1. Pd5Pt5Zn2 (C2/m): r²SCAN elastic stiffness constant C46 2.8 GPa
2. SnB4O7 (Pmn21): r²SCAN u_rms(O) along a at 298 K 0.062 Å, u_rms(O) along b at 298 K 0.066 Å, u_rms,∥c(O, 298 K) 0.063 Å
3. K2LiPaO4 (P2/m): r²SCAN ΔE_hull 64 meV per atom, atomisation energy per atom 5.33 eV atom⁻¹, ρ_calc 5.13 g/cm3, formation energy with SOC -2.717 eV atom⁻¹
4. La6Ge2AsSe3 (C2/m): r2SCAN+rVV10 450 nm reflectance 32 %, 550 nm reflectance 28 %, 633 nm reflectance 29 %, 650 nm reflectance 29 %
5. MnPd2Ag (P4/mmm): r²SCAN size of the Pd NMR quadrupolar coupling CQ 54.7 MHz, highest NQR transition frequency for Pd 16.4 MHz, EFG Vzz (Ag) -1.13 ×10²¹ V/m², Ag quadrupolar asymmetry parameter ηQ 0.00
6. PdCu2 (C2/m), uniaxial strain ∥ [100]: +2.4%: MACE-MPA-0 (machine-learned potential) elastic strain energy 2.245 meV per atom, uniaxial stress σ (positive in tension) 2.320 GPa
7. amorphous HfAl2O5, Ta on Hf's site, mean over sites: HSE (remark: this method failed its lab check; a learned potential made the glass) trap level Et − Ev (+/0) 4.27 eV, trap depth Ec − Et (+/0) 1.46 eV, trap level Et − Ev (0/-) 4.90 eV, trap depth Ec − Et (0/-) 0.83 eV
8. Cs2ZrI2Br4 (I4/mmm): HSE computed band gap 3.1 eV
9. NdPS (Pnma), at 300 K: r²SCAN median MFP of heat-carrying phonons 38 nm, v_median of heat-carrying phonons 2.7 km s⁻¹, median τph (heat carriers) 14 ps
10. Sc5CS4 (I4/m): r²SCAN bare conduction-electron plasma energy Ep 4.57 eV, smallest principal Drude plasma energy ħω_p 4.28 eV, position of the lowest plasmon resonance 12.14 eV, percentage of solar radiation absorbed by an opaque slab 53 %, fraction of daylight transmitted by a 10-nm-thick film 75 %, hyperbolic bandwidth 0.00 eV
11. PdSnGe (F-43m): r²SCAN real dielectric function ε1(633 nm) -5.6, ε2 at 633 nm 23
12. SnPb2TeO4Br2 (Amm2), +1.2% (100) biaxial strain: HSE computed minimum direct energy gap 2.481 eV, hole eff. mass (directional harmonic avg.) 1.197 m₀, elastic strain energy 1.526 meV per atom, mean biaxial stress (tension positive) 0.973 GPa